Computed values

Compound	Space group	Theory	Result
Sc<sub>4</sub>AgIn<sub>3</sub>	P4/mmm	DFT-r2SCAN	bulk elastic modulus 75 GPa
Cd<sub>3</sub>ZnSe<sub>4</sub>	P-43m	DFT-HSE06	mean atomic volume 27.4 Å^3/atom
ScPtAl4	Cmcm	DFT-r2SCAN	g(E<sub>F</sub>) 0.29 per eV per atom
C<sub>12</sub>H<sub>8</sub>CoN<sub>8</sub>	P-1	r2SCAN+rVV10	C<sub>11</sub> 23.3 GPa; C<sub>12</sub> 11.0 GPa; C<sub>13</sub> 9.4 GPa; C<sub>22</sub> 30.0 GPa; C<sub>23</sub> 17.2 GPa; C<sub>33</sub> 35.4 GPa